Simulation summary

r²SCAN predicts that AgBr$_{2}$ (P4/nmm, No. 129) has a polarization contrast in reflectance at 633 nm of 80 points. r²SCAN predicts that BaIrSn (P2$_{1}$/c, No. 14) has a colour parameter L* of 71, an a* of 3, a CIELAB b* of 1 and a C* (CIELAB color) of 3. r²SCAN predicts that CaGeO3 perovskite (Pnma) has a valence-band separation E$_{v1}$ − E$_{v2}$ of 0.00 eV. r²SCAN predicts that a-Si-Y-Ti-La-O (cation ratio Si:Y:Ti:La = 76:13:6:5) (remark: a learned potential made the glass) has a formation energy per atom (ΔE$_{f}$) of -3.079 eV/atom. rev-vdW-DF2 gives Pd$_{3}$Sc$_{2}$S$_{6}$ (P6$_{3}$/mmc, No. 194) a magnetic moment of 0.00 μB/atom. HSE06 predicts that a Ta monovacancy (V$_{Ta}$) in TaRuAs (F$\bar{4}$3m, No. 216) has a (+/0) level relative to the valence band maximum of 0.87 eV, a (+/0) level's depth below the conduction band minimum of 0.46 eV, a (0/-) level relative to the valence band maximum of 0.88 eV, a (0/-) level's depth below the conduction band minimum of 0.45 eV, a (-/2-) level relative to the valence band maximum of 0.89 eV and a (-/2-) level's depth below the conduction band minimum of 0.44 eV. GAM gives Si-site Bi (Bi$_{Si}$) (site 1 of 4) in ordered Ge$_{0.75}$Si$_{0.25}$ (P3m1, No. 156) (1/12 substitution) (remark: doubtful) a total magnetic moment per cell of 0.250 Bohr magnetons and a maximum site-projected spin moment of 0.017 Bohr magnetons. r2SCAN+rVV10 gives amorphous Ge40Te42Se18 (remark: a learned potential made the glass; this method failed its lab check; its conductivities tend to be low) an Allen-Feldman thermal conductivity at 300 K of 0.147 W m-1 K-1 and a thermal diffusivity at 300 K of 0.115 mm²/s. r²SCAN predicts that Ni$_{5}$RuAl$_{6}$ (Cmmm, No. 65) has a 3d-projected electron count per Ni site in the occupied bands of 9.0, a nickel 3d band centre (filled states only, Fermi level at zero) of -2.45 eV, a 4d-projected electron count per Ru site in the occupied bands of 7.7, a ruthenium 4d band centre (filled states only, Fermi level at zero) of -2.95 eV, a 3p-projected electron count per Al site in the occupied bands of 2.3 and an aluminum 3p band centre (filled states only, Fermi level at zero) of -4.57 eV. r²SCAN predicts that Se substituting for P in SnPS3 (P21/c) (1 in 8) (remark: doubtful: the cells may differ in a second way, such as a distortion that only some of them made, so their differences needn't come from the stated change) has a length of lattice vector a of 6.675 Å, a cell parameter along the b axis of 7.665 Å, a lattice constant c of 11.83 Å and an atomic volume change ΔΩ/Ω$_{0}$ of 4.522 %. r2SCAN+rVV10 predicts that a two-dimensional crystal of germanium monotelluride (R$\bar{3}$m, No. 166) (number of layers: 1) has a surface IP of 4.46 eV. r2SCAN+SOC predicts that Mg$_{4}$LaIn$_{3}$ (P4/mmm, No. 123) has a density of states within about 0.2 eV of the Fermi energy of 0.361 states/eV per atom. r2SCAN+rVV10 predicts that orthorhombic Ta$_{3}$N$_{5}$(023) on an orthorhombic MgTi$_{2}$O$_{5}$(023) substrate has a work of separation of 2.18 J/m2, a minimum distance across the interface d$_{min}$ of 1.96 Å and an interface dipole of 0.809 eV. r2SCAN+U gives La$_{3}$MoO$_{7}$ (Pmn2$_{1}$, No. 31) a m$_{h}$* along a of 3.0 mₑ, a hole effective mass along the c axis of 5.8 mₑ and a b-axis hole effective mass of 7.5 mₑ. r2SCAN+rVV10 with HSE06 band edges predicts that zircon-type ZrSiO$_{4}$(110) covered by chalcopyrite AgGaTe$_{2}$(110) has a valence band offset of AgGaTe$_{2}$ with respect to ZrSiO$_{4}$ of 4.15 eV and a conduction band offset of AgGaTe$_{2}$ with respect to ZrSiO$_{4}$ of -1.28 eV. r²SCAN predicts that Mn6RuPd (Pm-3) (on the lattice of V6RuPd) (remark: doubtful) has an avg. NN distance r$_{NN}$ of 2.446 Å and a mean bond length between the Mn site and its 14 nearest neighbours of 2.769 Å. r2SCAN+rVV10 gives Y$_{8}$As$_{3}$Te$_{4}$Se (R$\bar{3}$m, No. 166) a minimum yttrium–arsenic bond distance d$_{min}$ of 2.84 Å, a minimum yttrium–selenium bond distance d$_{min}$ of 2.89 Å and a minimum yttrium–tellurium bond distance d$_{min}$ of 3.10 Å. r²SCAN predicts that CaBeSi$_{2}$O$_{6}$ (C2/c, No. 15) has a Be NQCC (absolute value) of 0.327 MHz, a position of the highest-frequency peak in the beryllium NQR spectrum of 0.164 MHz, an electric field gradient V$_{zz}$ at Si of -2.85 ×10²¹ V/m² and a (V$_{xx}$ − V$_{yy}$)/V$_{zz}$ at the Si site of 0.57. LAK predicts that KLiMgO$_{2}$ (C2/m, No. 12) has a computed band-gap energy of 4.22 eV. r²SCAN gives Y3Rh2PtSn3 (P-62m) an electronic DOS at the Fermi energy of 0.50 per eV per atom. r²SCAN gives ZrNb$_{3}$Zn$_{8}$ (P3m1, No. 156) an electric field gradient V$_{zz}$ at Zr of -1.63 ×10²¹ V/m², a (V$_{xx}$ − V$_{yy}$)/V$_{zz}$ at the Zr site of 0.00, a Zr NQCC (absolute value) of 6.93 MHz and a position of the highest-frequency peak in the zirconium NQR spectrum of 2.08 MHz. r2SCAN+rVV10 predicts that Pt$_{2}$SbTe (R3m, No. 160) has a colour parameter L* of 84, an a* of 1, a CIELAB b* of 7 and a C* (CIELAB color) of 7. r²SCAN predicts that CaPdO$_{3}$ (P6$_{3}$22, No. 182) has an avg. Bader charge (Ca) of 1.63 e, an avg. Bader charge (Pd) of 1.42 e and an avg. Bader charge (O) of -1.02 e. r²SCAN predicts that RaZnPH (P3m1, No. 156) has an atomic volume of 20.8 Å³/atom. r²SCAN gives HoBi$_{2}$O$_{4}$Cl (P4/mmm, No. 123) a valence-band hole effective mass within the ab plane of 0.96 mₑ and a hole effective mass along the c axis of 1.3 mₑ. r2SCAN+rVV10 gives AgTe2Se (R3m) a 4d-projected electron count per Ag site in the occupied bands of 9.7, a silver 4d band centre (filled states only, Fermi level at zero) of -4.75 eV, a 5s-projected electron count per Te site in the occupied bands of 1.9, a tellurium 5s band centre (filled states only, Fermi level at zero) of -11.85 eV, a 5p-projected electron count per Te site in the occupied bands of 4.0 and a tellurium 5p band centre (filled states only, Fermi level at zero) of -3.80 eV. r²SCAN gives Ba2HfSnO6 (Fm-3m) (at 600 K) a lattice component of thermal conductivity (κ$_{l}$) of 4.4 W m-1 K-1, an isotope-pure lattice thermal conductivity (LTC) of 4.4 W m-1 K-1, a lattice thermal conductivity κ$_{L}$ for 100 nm grains of 3.5 W m-1 K-1, a lattice thermal diffusivity of 1.6 mm²/s, a constant-volume heat capacity of 2.74 MJ/(m³ K) and a heat-capacity-weighted relative anharmonic linewidth (% of phonon frequency) of 3.8. PBEsol gives Ag$_{4}$Hg (Immm, No. 71) a min. optical phonon freq. at Γ (imag. as negative) of 47.96 cm⁻¹. r²SCAN gives Ba$_{9}$Nb$_{10}$O$_{30}$ (P$\bar{1}$, No. 2) an incompressibility of 188 GPa. r2SCAN with hybrid band edges gives amorphous Y0.8Al0.2O1.5 on GaN (remark: a learned potential made the glass; this method failed a lab check: barrier for electrons) a CBO (Y$_{0.8}$Al$_{0.2}$O$_{1.5}$ relative to GaN) of 1.85 eV. r²SCAN predicts that Sc$_{5}$NiCu$_{4}$ (P4/mmm, No. 123) has an unscreened plasma energy of the conduction electrons of 5.08 eV, an unscreened plasma energy (minimum over polarisation directions) of 4.34 eV, a lowest plasmon energy ħω_pl of 13.11 eV, a plasmonic FOM (−Re ε/Im ε) at 633 nm of 0.36, an opaque-surface solar absorptance α$_{sol}$ of 39 % and a luminous transmittance of a 10 nm thick film of 52 %. r²SCAN predicts that LaCu (Cmcm) (remark: without LO-TO splitting) has a top zone-centre optical mode of 152 cm⁻¹.